Q: What does r2SCAN+rVV10 give for orthorhombic AgYTeSe (Cmm2) (temp. 300 K)?
A: The median mean free path Λ of thermal energy carriers is 16 nm, the median group velocity v<sub>g</sub> of the heat carriers is 1.7 km/s and the median phonon lifetime (heat-carrying modes) is 9.1 ps.